Calculated properties

- K2Li2TeS (space group Imma): WC energy of mixing from KLiTe and KLiS in the P4/nmm structure 29.77 meV/atom